Simulation summary

Within r2SCAN+U, Al$_2$CrO$_5$ (C2/c, #15) is found to have a C$_v$(50 K) of 4.8 J/(mol K), a C$_v$(100 K) of 28.8 J/(mol K), a C$_v$(200 K) of 90.4 J/(mol K), a C$_v$(298 K) of 132.0 J/(mol K), a C$_v$(600 K) of 177.6 J/(mol K) and a C$_v$(1000 K) of 191.2 J/(mol K).